crystal & space group & system & method & remark & result \\
\hline
B$_4$PAsSb$_2$ & Pmm2, orthorhombic & at 6 GPa & HSE06 & - & average volume per atom 14.5 Å³ per atom \\
Co$_2$B$_2$O$_5$ & P-1, triclinic & at 600 K & r²SCAN+U & - & Λ$_{median}$ of heat-carrying phonons 14 nm; median group velocity of heat-carrying phonons 3.4 km s⁻¹; median lifetime of heat-carrying phonons 3.2 ps \\
NpK$_2$I$_2$Cl$_4$ & I4/mmm, tetragonal & - & r²SCAN+U & - & E$_{hull}$ 83 meV atom⁻¹; mass per unit volume 3.63 g cm⁻³ \\
tetragonal AlInP$_2$(100) [zincblende (110)] grown on tetragonal Ba$_2$CaWO$_6$(101), coincidence cell 4 & - & - & r²SCAN+rVV10 with HSE06 band edges & - & valence band offset E$_v$(AlInP$_2$) − E$_v$(Ba$_2$CaWO$_6$) 1.63 eV; conduction band offset E$_c$(AlInP$_2$) − E$_c$(Ba$_2$CaWO$_6$) -0.426 eV \\
ZnO & P3m1 & - & HSE06 & - & lowest q = 0 optical phonon frequency ν$_{opt}$ (minus sign if imaginary) 60.37 cm-1 \\
HgCu$_2$GeTe$_2$Se$_2$ & C2, monoclinic & lithium-for-mercury substitution & HSE06 & - & (0/−) defect level above the top of the valence band 0.06 eV; (0/−) defect level below the bottom of the conduction band 0.36 eV \\
Ag6Au5Sb & Immm & - & r²SCAN & - & real part of the dielectric function at 633 nm -18; absorptive part ε$_2$ of the complex permittivity for 633 nm light 14 \\
RaSiH$_6$ & R-3m, rhombohedral & - & r²SCAN & - & average Bader volume of Ra 29.4 Å³; average Bader volume of Si 4.6 Å³; average Bader volume of H 10.3 Å³ \\
La$_2$Au$_6$In intermetallic & P-3m1, trigonal & - & r²SCAN & - & mean atoms-in-molecules (AIM) charge on La 1.72 e; mean atoms-in-molecules (AIM) charge on Au -0.68 e; mean atoms-in-molecules (AIM) charge on In 0.61 e \\
Y$_4$PdAuPb$_2$ intermetallic & Pm, monoclinic & 1 + 1 superlattice & SCAN & doubtful: it includes the strain energy of another functional's geometry & formation energy -0.97 eV/atom \\
K$_4$SiGeSb$_4$ & I222, orthorhombic & on the lattice of K4SiGeAs4 & HSE06 & - & mean distance to the closest neighbouring atom 2.872 angstrom; average of the 2 shortest interatomic distances from the Sb site 2.574 angstrom \\
K$_2$AgF$_3$ (potassium silver fluoride) & Immm, orthorhombic & - & r²SCAN & - & electron effective mass m$_n$* (density of states) 0.59 m₀; N$_C$ (300 K) 1.1e+19 cm⁻³; energy distance from the lowest conduction band to the next 4.13 eV; valence-band hole effective mass 2.8 m₀; density-of-states mass m$_d$* for holes 9.9 m₀; VB effective density of states at room temperature 7.9e+20 cm⁻³ \\
Fe$_2$ZrO$_5$ (iron zirconium oxide) & Cmcm, orthorhombic & neutral oxygen vacancy (next to 2 Fe and 1 Zr), 48-atom cell & r²SCAN+rVV10 & doubtful: the moment doesn't fit the electron count, so bands are partly filled on this k-mesh & net spin magnetic moment per cell 0.861 Bohr magnetons; maximum spin magnetic moment on a single atom 3.972 Bohr magnetons \\
CoOs(NH$_3$)$_6$(SCN)$_6$ & P-1, triclinic & - & HSE06 & - & calculated E$_{gap}$ 1.45 eV \\
YNiSb2 & P4/nmm & - & r²SCAN & - & width of the hyperbolic frequency range 0.00 eV; mean ε2 over 800–2500 nm (interband only, no Drude term) 37 \\
ErSF & P4/nmm & at 300 K & r²SCAN & - & Λ$_{median}$ of heat-carrying phonons 21 nm; median group velocity of heat-carrying phonons 2.7 km s⁻¹; median lifetime of heat-carrying phonons 7.2 ps \\
interface between amorphous Hf$_{0.8}$Al$_{0.2}$O$_{1.9}$ and GaN & - & - & r²SCAN with hybrid band edges & a learned potential made the glass & valence band offset (barrier for holes) 1.02 eV \\
NbFe2Au7 & P4/mmm & - & r²SCAN & the magnetic order is undecided & largest atomic magnetic moment 3.28 Bohr magnetons; μ_0M_s 0.46 T; magnitude of the spin polarization at the Fermi level 30 %; lowest energy among non-FM spin configurations, referenced to FM 0.0 meV per magnetic atom \\
C10H8F3LiN4O & P-1 & - & r²SCAN+rVV10 & - & elastic tensor component C$_{11}$ 21.1 GPa; elastic tensor component C$_{12}$ 12.3 GPa; elastic tensor component C$_{13}$ 11.2 GPa; elastic tensor component C$_{22}$ 44.1 GPa; elastic tensor component C$_{23}$ 10.0 GPa; elastic tensor component C$_{33}$ 19.1 GPa \\
Y$_3$Pd$_4$Ge$_4$ (yttrium palladium germanide) & Immm, orthorhombic & - & r²SCAN & - & modulus of elasticity in shear 64.9 GPa; Young's modulus 165 GPa; Poisson ratio 0.27; mass per unit volume 7.95 g cm⁻³; bulk modulus under hydrostatic loading 121 GPa; A^U 0.05 \\
MgFeO$_3$ (magnesium iron oxide) & Pnma, orthorhombic & - & r²SCAN+U & - & average volume per atom 9.5 Å³ per atom \\
SrPdIn$_3$ intermetallic & Pnma, orthorhombic & - & r²SCAN & - & plasma frequency 3.39 eV; rms Fermi velocity ⟨v_F²⟩^(1/2) 5.44 ×10⁵ m/s; interconnect figure of merit ρλ 25.4 ×10⁻¹⁶ Ω m²; lowest free-carrier plasma energy 2.39 eV; ω$_p$,max 4.48 eV; electrical resistivity times electron mean free path (ρ·λ) for transport along the best axis 15.4 ×10⁻¹⁶ Ω m² \\
Ca2Ir4Ge3Sb & P-4m2 & - & r²SCAN & - & imaginary part of the dielectric constant due to interband transitions at 0.5 eV 49; imaginary part of the dielectric constant due to interband transitions at 0.75 eV 43; imaginary part of the dielectric constant due to interband transitions at 1 eV 29; imaginary part of the dielectric constant due to interband transitions at 1.25 eV 25; imaginary part of the dielectric constant due to interband transitions at 1.5 eV 33; imaginary part of the dielectric constant due to interband transitions at 2 eV 15 \\
VBr4F6 & P21/c & - & r²SCAN+rVV10 & - & average Bader volume of V 5.7 Å³; average Bader volume of Br 28.5 Å³; average Bader volume of F 14.5 Å³ \\